Computed values

Formula & Symmetry & Method & Result \\
\hline
InS & Fm-3m, No. 225 & DFT-PBEsol & cell volume (8 atoms) 174.5 Å³; volume per atom 21.82 Å³ \\
Cs$_2$TeF$_4$Br$_2$ & I4/mmm, No. 139 & DFT-PBEsol & unit cell volume 558.8 Å³; number of formula units Z 2; volume per atom 31.04 Å³ \\
Cu$_3$BaPSe$_5$ & P1, No. 1 & DFT-r2SCAN & unit-cell volume 1917 Å³; number of formula units Z 8 \\
AlBi₁₂O₂₀ & I23 & r²SCAN+rVV10 & cell volume V (66 atoms) 1008 Å³ \\
Tl$_4$O$_3$ & P2$_1$/m, No. 11 & r²SCAN+rVV10 & cell volume (14 atoms) 270.1 Å³ \\
MgB$_2$C$_2$ & P-3m1, No. 164 & PET-OMAD-S (machine-learned potential) & volume of the unit cell 36.59 Å³; number of formula units Z 1 \\
CSi$_3$ & P-4m2, No. 115 & DFT-PBEsol & unit cell volume (4 atoms) 58.18 Å³ \\
HfSeHI & Cm, No. 8 & DFT (LDA) & volume of the conventional unit cell 153.2 Å³; number of atoms in the cell 8 \\
Pb$_2$NaLiCl$_6$ & R3, No. 146 & DFT (LDA) & unit-cell volume (hexagonal axes, 30 atoms) 731.7 Å³ \\
Ba3CaS4 & P4/mmm & PET-OMAD-S+D3(BJ) (machine-learned potential) & conventional cell volume 230.3 Å³; number of formula units Z 1; volume per atom 28.79 Å³ \\
NbInO$_3$ & R-3, No. 148 & r²SCANh & unit-cell volume (hexagonal axes) 533.1 Å³; number of formula units Z 6 \\
BiCuSe2 & Pnma & r²SCAN+rVV10 & conventional cell volume (16 atoms) 393.0 Å³ \\
NiRuF$_6$ & R-3, No. 148 & DFT-PBEsol & unit cell volume (hexagonal axes) 288.4 Å³; number of atoms in the cell 24 \\
AgKF$_2$ & Pmma, No. 51 & DFT-r2SCAN & cell volume V (Z = 2) 130.3 Å³ \\
SnHf3O8 & Cmmm & DFT-PBE & volume of the unit cell 304.7 Å³; number of formula units Z 2 \\
Ta$_2$ZnCaN$_2$O$_4$ & I-42m, No. 121 & DFT-PBEsol & unit cell volume 232.5 Å³; number of formula units Z 2 \\